DFT results

Within BLYP, LiNb3O8 (lithium triniobate) (P21/c) is found to have a high-frequency dielectric constant ε∞ of 5.38.